Simulation summary

rhombohedral C2MgO6Pb (R-3)
functional: r²SCAN
energy above the convex hull: 0.0 meV/atom
cohesive energy (E_coh): 5.53 eV/atom
ρ: 5.02 g/cm3
formation energy with SOC: -1.818 eV/atom

hexagonal Ga5IrSc3(10-10) surface (P-62m), 17.1 Å thick
functional: HISS
density of states within about 0.2 eV of the Fermi energy: 0.331 states/eV per atom

tetragonal CaO4RuSr (I4mm)
functional: r²SCAN
⟨μ_spin(Ru)⟩ including induced moments: 1.99 μ_B

I41md NbP(103) covered by P4/mmm CoPt(100)
functional: r²SCAN+rVV10
work of separation W_sep: 3.32 J/m^2
shortest distance across the interface: 2.18 Å
contact potential difference: -0.54 eV

monoclinic Al6Hf2Si (C2/m)
functional: r²SCAN
11 component of the elastic stiffness tensor in Voigt notation: 172 GPa
12 component of the elastic stiffness tensor in Voigt notation: 38.4 GPa
13 component of the elastic stiffness tensor in Voigt notation: 76.1 GPa
22 component of the elastic stiffness tensor in Voigt notation: 203 GPa
23 component of the elastic stiffness tensor in Voigt notation: 101 GPa
33 component of the elastic stiffness tensor in Voigt notation: 158 GPa

triclinic C2H10N12O (P-1)
functional: r²SCAN+rVV10
nearest-neighbour bond length d(H–N): 1.02 Å
nearest-neighbour bond length d(O–N): 1.30 Å
NN N–N separation: 1.31 Å
nearest-neighbour bond length d(C–N): 1.33 Å

cubic CuMgNiZr (F-43m)
functional: r²SCAN
bulk modulus: 119 GPa

tetragonal ordered Ba0.25Sr0.75S (P4/mmm), T = 300 K
functional: r²SCAN+rVV10
wavenumber below which modes carry 50% of the heat in a polycrystal with 100 nm grains: 74 1/cm
wavenumber below which modes carry 90% of the heat in a polycrystal with 100 nm grains: 131 1/cm

tetragonal Mo2O4Sr (I41/amd), u: 4.2, double counting: following, bands: r2scan, kelvin: 600
functional: r²SCAN+DMFT at 600 K with U = 4.2 eV, paramagnetic
DMFT spectral gap in the paramagnetic state: 1.85 eV
largest long-time local moment (z component, paramagnetic DMFT): 2.76 μ_B
largest equal-time local moment along one axis in DMFT: 2.92 μ_B

tetragonal NiPd6Pt (P4/mmm)
functional: r²SCAN
average QTAIM atomic volume of Ni: 11.1 Å^3
average QTAIM atomic volume of Pd: 14.7 Å^3
average QTAIM atomic volume of Pt: 16.9 Å^3

tetragonal NbO4V (P-421m)
functional: PBEsol
computed E_g: 0.00 eV

hexagonal Ca3InO (P63/mmc)
functional: r²SCAN
magnetization: 0.078 T
P(E_F): -27 %

RbCaCeBr6 (P-31c)
functional: HSE06
largest unsigned sphere-projected magnetic moment among cerium sites: 0.99 μ_B

A15 V3Ir (Pm-3n), at 300 K
functional: r²SCAN
3rd-order/2nd-order force ratio in percent for thermal displacements with classical statistics: 9
4ph percentage of the scattering rate of heat-carrying modes: 4
Wigner coherence term as a percentage of total κ_L: 1

HfW2/AlGaSb2(110) stack
functional: r²SCAN with HSE06 band edges
remark: this method failed its lab check
n-type Schottky barrier: 0.36 eV
p-type Schottky barrier: 0.49 eV

monoclinic Cr2KO4 (P2/m)
functional: r²SCAN+U
ω_p: 1.38 eV
square root of the mean-square Fermi velocity: 1.48 ×10⁵ m/s
figure of merit ρ_0λ: 44.8 ×10⁻¹⁶ Ω m²
minimum unscreened plasma frequency: 0.21 eV
largest principal value of ω_p: 1.79 eV
resistivity × MFP along the best axis: 29.4 ×10⁻¹⁶ Ω m²

CaGeO3 (P-1), Cl on O's site, site 2i at 0.09 0.1 0.1
functional: r²SCAN with HSE06 band edges
ZPL (h⁺ capture at q = -1): 3.14 eV
relaxation energy for hole capture in charge state -1: 1.40 eV
average phonon energy ⟨ħω⟩ for hole trapping at a defect of charge -1: 45 meV
S (Huang–Rhys, lower bound) for h⁺ capture at q = -1: 31.1
classical NMP hole-capture barrier (initial charge state -1): 0.54 eV
PL band maximum ħω_max for radiative capture of a VBM hole in charge state -1: 1.74 eV

rhombohedral GaGe3Mn4 (R3)
functional: r²SCAN
cell volume per atom: 14.5 Å³/atom

tetragonal Ag5O4PTe(101) surface (P4/nmm), terminated by 2 O, with O beneath, from the bulk band edges
functional: HSE06
surface ionisation energy: 5.79 eV

EuNiAmSbO6 (F-43m)
functional: r²SCAN+U
total magnetic moment per atom: 1.10 Bohr magnetons per atom

monoclinic BaC2CaO6 (P21/m), K-for-Ba substitution, at the allowed chemical potentials that minimize its formation energy
functional: r²SCAN with HSE06 band edges
remark: further charges may be stable
formation energy with the Fermi level at midgap: -1.17 eV

monoclinic RhScZr4 (C2/m)
functional: r²SCAN
bandwidth of hyperbolic dispersion: 0.00 eV
average interband ε₂ between 800 and 2500 nm: 49

LaBiIn2O6 (Pmn21), +0.5% biaxial strain in the (010) plane
functional: PBEsol
maximum distance from O to its first-shell neighbors: 2.547 Å
relative change in the (010) interplanar spacing: -0.509 %

struvite-type TlMgAsO4·6H2O
functional: r²SCAN+rVV10
average QTAIM atomic volume of Tl: 33.5 Å^3
average QTAIM atomic volume of Mg: 4.7 Å^3
average QTAIM atomic volume of H: 1.5 Å^3
average QTAIM atomic volume of As: 7.9 Å^3
average QTAIM atomic volume of O: 17.4 Å^3